DFT results

[r²SCAN] YbNiGe in Pnma: unit cell volume = 206.0 Å³, number of formula units Z = 4